ScRhAs in Pnma; r²SCAN; wavelength (dip in reflectance) 580 nm; reflectance (dip in reflectance) 44 %